{"formula": "BiF6In", "sg": "R-3, no. 148", "xc": "r²SCAN", "static dielectric constant": 8.4}